Calculated properties

Cr3SiB4 [Pmmm] was studied in r2SCAN, where its bulk elastic modulus equals 273 GPa. amorphous B58Si25H9C8 at 1.872 g/cm³ was studied in r2SCAN+rVV10 (remark: a learned potential made the glass), where its constant-volume specific heat (harmonic approximation, 500 K) equals 1.33 J g⁻¹ K⁻¹ and its constant-volume specific heat (harmonic approximation, 600 K) equals 1.43 J g⁻¹ K⁻¹.